- Zr3Sn2S8 [No. 12]: r2SCAN+rVV10 stiffness matrix element C44 27.9 GPa, stiffness matrix element C55 25.6 GPa, stiffness matrix element C66 8.9 GPa, stiffness matrix element C15 2.2 GPa, stiffness matrix element C25 1.0 GPa, stiffness matrix element C35 -6.4 GPa
- LaAuSn [P63mc]: r2SCAN (remark: metallic, and in good metals electrons carry most of the heat) ratio of bulk to shear moduli (K/G) 2.02, longitudinal acoustic velocity 3.58 km/s, shear sound velocity 1.95 km/s, average sound speed v_avg 2.18 km/s, Debye temperature 218 K, lower limit of lattice thermal conductivity 0.47 W/m·K